Computed values

* ThCu6 in Pnma: DFT-r2SCAN Th 6d PDOS at E_F (states/eV/Th atom) 0.86, Th 5f PDOS at E_F (states/eV/Th atom) 0.34, Cu 3d PDOS at E_F (states/eV/Cu atom) 0.093
* HfVB4 in #71: DFT-r2SCAN Hf 5d PDOS at E_F (states/eV/Hf atom) 0.23, V 3d PDOS at E_F (states/eV/V atom) 1.06, B 2p PDOS at E_F (states/eV/B atom) 0.065